Within DFT-r2SCAN, the (01-11) surface of LiVS2 [P-3m1] (ending in S over Li and V) is found to have a work function of 3.98 eV. Within DFT-HSE06, the O_{i}–Ge_{Y} complex in bixbyite Y2O3 (remark: the host may rearrange around Ge_Y–O_i(+3)) is found to have a net spin moment (charge +3) of 0 μB. HoSnGe [Cmcm] was studied in DFT-r2SCAN, where its mean Bader charge (Ho) equals 1.51 e, its mean Bader charge (Sn) equals -0.50 e and its mean Bader charge (Ge) equals -1.01 e. Within DFT-r2SCAN, Y3Cu4Zn4 [Immm] is found to have a nearest neighbours (Cu–Zn) of 2.43 Å and a nearest neighbours (Y–Cu) of 3.00 Å. Sn2TeSe3 [Pm] was studied in r2SCAN+rVV10, where its energy above hull equals 31 meV/atom, its cohesive energy equals 3.27 eV/atom, its density equals 5.96 g/cm³ and its formation energy with spin-orbit coupling equals -0.347 eV/atom. Within r2SCAN + SOC, electrons in MgHfF6 [R-3] (remark: The electrons are so heavy that they may hop rather than move in bands, which the calculation assumes) is found to have a highest power factor over relaxation time (300 K) of 4.9 ×10¹⁰ W/(m K² s), a highest power factor over relaxation time (600 K) of 3.9 ×10¹⁰ W/(m K² s) and a highest power factor over relaxation time (900 K) of 4.0 ×10¹⁰ W/(m K² s). PdNi5Se8 [F-43m] was studied in DFT-HSE06, where its density of states within about 0.4 eV of the Fermi level equals 0.385 states/eV per atom. MnFe14Co [Cmmm] was studied in DFT-r2SCAN, where its resistivity times mean free path along worst axis equals 11.3 ×10⁻¹⁶ Ω m² and its spin polarisation of current equals 65 %. Within DFT-r2SCAN, MoRhPd4 [P2/m] is found to have a site moments (Rh) of 0.07 μB. In2Ga2AsP2Sb [P2] was studied in DFT-r2SCAN, where its highest zone-centre vibration of the computed cell equals 312.3 cm⁻¹ and its energy of mixing from In2Ga2P3Sb and In2Ga2As3Sb in the Cmm2 structure equals 2.511 meV/atom. Zn2SnGeAs4 [I-4] was studied in HSE06 + SOC, where its undoped Seebeck coefficient with scattering by density of states (600 K) equals -670 μV/K and its undoped Seebeck coefficient with scattering by density of states (900 K) equals -440 μV/K. A (100) slab of Zr4PtZn [C2/m] (5.4 Å film) was studied in DFT-r2SCAN, where its density of states within about 0.2 eV of the Fermi level equals 1.279 states/eV per atom. Within DFT-r2SCAN, V3Sb2 [C2/m] is found to have a Curie temperature of 651 K, a mean field temperature of 1350 K, a Curie Weiss temperature of -1630 K and a magnon bandwidth of 698 meV. Within r2SCAN+U, MgMnTeO6 [P-31c] (at 300 K) is found to have a lattice thermal conductivity (a) of 17 W/(m K), a lattice thermal conductivity (b) of 17 W/(m K) and a lattice thermal conductivity (c) of 6.5 W/(m K). CaFe2O4-type BaDy2O4 was studied in DFT-r2SCAN, where its strongest infrared line equals 247 cm-1, its strongest infrared line's intensity equals 1950 km/mol, its total infrared intensity equals 5628 km/mol and its highest polar longitudinal frequency equals 580 cm-1. Within r2SCAN + SOC, Cs2PoO3 [P-3] is found to have a valence spin splitting of 0.00 meV, a valence spin splitting coefficient α of 0.00 eV Å, a conduction spin splitting of 0.00 meV and a conduction spin splitting coefficient α of 0.00 eV Å. P3221 SiO2(10-10) contacted by P63/mcm Ti5Si3(10-10) was studied in r2SCAN+rVV10 with HSE06 band edges (remark: this method failed a lab check: a barrier's change between two metals on one substrate), where its electron barrier equals 2.85 eV and its hole barrier equals 5.01 eV. L11 PtCu [R-3m] was studied in DFT-HSE06, where its lowest optical phonon at the zone centre (negative if imaginary) equals 105.2 cm⁻¹. Within r2SCAN+rVV10, GeO [Pbcm] is found to have an electron effective mass of 0.50 m_e. A (001) slab of Mn5GeB2 [I4/mcm] (terminated by Ge over 2 Mn and, on the other side, terminated by 2 Mn over MnB2) was studied in DFT-r2SCAN, where its mean surface energy equals 1.67 J/m² and its mean tensile surface stress averaged over directions equals 1.1 N/m. Within MACE-MPA-0 (machine-learned potential), Sb3O4Br [P4/mmm] (remark: without LO-TO splitting) is found to have a highest zone-center phonon of 490 cm-1. AgAlP2S6 [Fdd2] was studied in DFT-r2SCAN, where its shear modulus equals 13.6 GPa, its Young's modulus equals 35.1 GPa, its Poisson ratio equals 0.29, its density equals 2.89 g/cm³, its hydrostatic bulk modulus equals 23.7 GPa and its universal anisotropy index equals 3.2. Within PET-MAD-S 1.6 (machine-learned potential), Zr5BN4 [I4/m] is found to have a bulk modulus of 221 GPa. Within DFT-PBEsol, InAsO4 [I41/amd] is found to have a volume of 12.2 Å³/atom. Sc3Ni [Pnma] was studied in DFT-r2SCAN, where its unscreened plasma energy of free electrons equals 1.97 eV, its least unscreened plasma energy over polarisations equals 1.73 eV, its lowest plasmon equals 13.19 eV, its plasmonic quality −ε1/ε2 at 633 nm equals 0.03, its sunlight absorbed by an opaque piece equals 46 % and its daylight through a 10 nm film equals 26 %. Within HSE06 + SOC, the Hg0.5Zn0.3125Mg0.1875S/Zn0.6875Cd0.3125S0.125Se0.875 heterojunction on a (001) GaAs substrate is found to have an electron barrier from the first layer into the second of 0.651 eV, a hole barrier from the first layer into the second of -0.420 eV, a calculated first layer's gap of 1.733 eV and a calculated second layer's gap of 1.963 eV. Within r2SCAN+U, SrNi(SO4)2 [R-3] is found to have an effective density of valence states at 300 K of 4.8e+20 per cm³, a distance to the next valence band of its spin of 0.07 eV and a distance to the valence top of the other spin of 0.27 eV. Within DFT-r2SCAN, Mg3MnAu6 [P21/m] is found to have a states at Fermi level with spin-orbit coupling of 0.33 per eV per atom. C18H20Cu2I2N2O4S2 [P-1] was studied in r2SCAN+rVV10, where its mean Bader charge (I) equals -0.44 e. Ba5In2Al3Sn [P-6m2] was studied in DFT-r2SCAN, where its states at Fermi level with spin-orbit coupling equals 0.37 per eV per atom. GaAs0.4375P0.5625/AlAs0.75P0.25 on GaAs(110) was studied in HSE06 + SOC, where its electron barrier from the first layer into the second equals -0.159 eV, its hole barrier from the first layer into the second equals 0.477 eV, its calculated first layer's gap equals 1.664 eV and its calculated second layer's gap equals 1.982 eV. KBeMnS3 [Cmcm] was studied in DFT-r2SCAN, where its nearest neighbours (Be–S) equals 2.11 Å, its nearest neighbours (Mn–S) equals 2.39 Å and its nearest neighbours (K–S) equals 3.10 Å.